Computed values

Ti₄Fe (I4/m, #87), at a pressure of 12 GPa; r²SCAN-L; computed band gap: 0.0 eV